Computed values

| formula | symmetry | system | experiment | theory | result |
|---|---|---|---|---|---|
| NaLaS2 (sodium lanthanum sulfide) | #194 | - | - | r2SCAN+rVV10 | crystal density 3.64 g cm⁻³; E_hull (compound itself excluded from the hull) 35 meV atom⁻¹; cohesive energy 4.98 eV per atom |
| ThPtGe | P63/mmc | - | - | r2SCAN | crystal density 12.67 g cm⁻³; E_hull (compound itself excluded from the hull) 7 meV atom⁻¹; cohesive energy 6.36 eV per atom; N(E_F) 0.29 per eV per atom |
| IrAlSi (iridium aluminum silicide) | #12 | - | - | r2SCAN | crystal density 9.35 g cm⁻³; cohesive energy 5.83 eV per atom; N(E_F) 0.18 per eV per atom |
| ScCo3C2 (scandium cobalt carbide) | #191 | - | - | r2SCAN | crystal density 7.14 g cm⁻³; E_hull (compound itself excluded from the hull) 170 meV atom⁻¹; cohesive energy 5.64 eV per atom; N(E_F) 0.25 per eV per atom |
| EuCoC2 | Amm2 | - | - | r2SCAN | crystal density 7.48 g cm⁻³; E_hull (compound itself excluded from the hull) 5 meV atom⁻¹; cohesive energy 5.71 eV per atom; N(E_F) 0.31 per eV per atom |
| Zr3Ru4SnTe2 | P3m1 | - | - | r2SCAN | crystal density 9.09 g cm⁻³; E_hull (compound itself excluded from the hull) 44 meV atom⁻¹; cohesive energy 5.69 eV per atom |
| KYCdTe3 (potassium yttrium cadmium telluride) | #186 | - | - | r2SCAN+rVV10 | crystal density 4.93 g cm⁻³; E_hull (compound itself excluded from the hull) 25 meV atom⁻¹; cohesive energy 3.61 eV per atom |
| BaHfN2 (barium hafnium nitride) | #129 | - | - | r2SCAN | crystal density 7.97 g cm⁻³; E_hull (compound itself excluded from the hull) -115 meV atom⁻¹; cohesive energy 6.07 eV per atom |
| YAgSe2 | P212121 | - | density = 5.79 g/cm³ (orthorhombic, AgErSe2 type, X-ray density) | r2SCAN | crystal density 5.91 g cm⁻³; E_hull (compound itself excluded from the hull) 9 meV atom⁻¹; cohesive energy 4.44 eV per atom |
| Sm3SbO7 | Amm2 | - | - | r2SCANh | crystal density 7.48 g cm⁻³ |
| CuAl2-type FeGe2 | - | - | density = 7.7 g/cm³ (tetragonal) | PBE | crystal density 7.72 g cm⁻³; E_hull (compound itself excluded from the hull) 28 meV atom⁻¹; cohesive energy 4.19 eV per atom; N(E_F) 0.30 per eV per atom |
| BaZnSbH | P4/nmm | no spin | - | PBE | crystal density 5.61 g cm⁻³; cohesive energy 2.55 eV per atom; N(E_F) 0.13 per eV per atom |
| NaLiZnBr4 (sodium lithium zinc bromide) | #7 | - | - | r2SCAN+rVV10 | crystal density 3.32 g cm⁻³; E_hull (compound itself excluded from the hull) 43 meV atom⁻¹; cohesive energy 2.88 eV per atom |
| TiGeTe2Se | #62 | - | - | r2SCAN+D4 | crystal density 5.49 g cm⁻³; E_hull (compound itself excluded from the hull) 21 meV atom⁻¹ |
| AgPbI3 (silver lead iodide) | #11 | - | - | r2SCAN+rVV10 | crystal density 5.99 g cm⁻³; E_hull (compound itself excluded from the hull) 10 meV atom⁻¹; cohesive energy 2.66 eV per atom |
| Fe5Ge3O12 | #1 | - | - | r2SCAN+U | crystal density 5.66 g cm⁻³; E_hull (compound itself excluded from the hull) 32 meV atom⁻¹ |
| RhAl2B (rhodium aluminum boride) | #194 | - | - | PBE | crystal density 5.33 g cm⁻³; E_hull (compound itself excluded from the hull) 386 meV atom⁻¹; cohesive energy 4.93 eV per atom; N(E_F) 0.31 per eV per atom |
| Lu3BiV4O16 (lutetium bismuth vanadium oxide) | #115 | - | - | r2SCAN | crystal density 6.29 g cm⁻³; E_hull (compound itself excluded from the hull) 10 meV atom⁻¹; cohesive energy 6.26 eV per atom |
| BaAg2Tl | C2/m | - | - | PBEsol | crystal density 8.27 g cm⁻³; N(E_F) 0.48 per eV per atom |
| ScMnB2 (scandium manganese boride) | #62 | - | - | r2SCAN | crystal density 4.71 g cm⁻³; E_hull (compound itself excluded from the hull) 62 meV atom⁻¹; cohesive energy 5.52 eV per atom; N(E_F) 0.31 per eV per atom |
| Tl2PtI5 (thallium platinum iodide) | #10 | - | - | r2SCAN+rVV10 | crystal density 6.72 g cm⁻³; E_hull (compound itself excluded from the hull) 39 meV atom⁻¹; cohesive energy 2.69 eV per atom |
| K2TiP2 (potassium titanium phosphide) | #122 | - | - | r2SCAN | crystal density 2.28 g cm⁻³; E_hull (compound itself excluded from the hull) 128 meV atom⁻¹; cohesive energy 3.34 eV per atom |
| K2CoPdF6 (potassium cobalt palladium fluoride) | #123 | - | - | r2SCAN+U | crystal density 4.09 g cm⁻³; E_hull (compound itself excluded from the hull) 12 meV atom⁻¹ |
| LiLaPtAs2 (lithium lanthanum platinum arsenide) | #129 | - | - | r2SCAN | crystal density 7.98 g cm⁻³; cohesive energy 4.47 eV per atom; N(E_F) 0.26 per eV per atom |
| Lu4Y2O9 (lutetium yttrium oxide) | #12 | - | - | r2SCAN+rVV10 | crystal density 8.68 g cm⁻³; E_hull (compound itself excluded from the hull) 22 meV atom⁻¹; cohesive energy 7.41 eV per atom |
| RbCdCl3 | Pnma | - | - | r2SCAN+rVV10 | crystal density 3.80 g cm⁻³; E_hull (compound itself excluded from the hull) -26 meV atom⁻¹; cohesive energy 3.05 eV per atom |
| Fe4PdF15 (iron palladium fluoride) | #5 | - | - | r2SCAN+U | crystal density 4.04 g cm⁻³; E_hull (compound itself excluded from the hull) 20 meV atom⁻¹ |
| Tl2PbTe2 (thallium lead telluride) | #164 | - | - | r2SCAN+rVV10 | crystal density 8.12 g cm⁻³; cohesive energy 2.93 eV per atom |
| Ba-Ir-Cd compound Ba3Ir4Cd4 | #217 | - | - | r2SCAN | crystal density 9.52 g cm⁻³; cohesive energy 3.77 eV per atom; N(E_F) 0.11 per eV per atom |
| Al4SiC4 | #87 | - | Al4SiC4 (hexagonal, P63mc): density = 3.03 g/cm³ | r2SCAN | crystal density 2.93 g cm⁻³; cohesive energy 5.45 eV per atom |
| LaNiAsN | #129 | - | - | r2SCAN | crystal density 6.46 g cm⁻³; E_hull (compound itself excluded from the hull) 207 meV atom⁻¹; cohesive energy 4.88 eV per atom; N(E_F) 0.46 per eV per atom |
| Mn6B2H | I4/mcm | - | - | r2SCAN | crystal density 6.31 g cm⁻³; cohesive energy 3.91 eV per atom; N(E_F) 0.623 per eV per atom |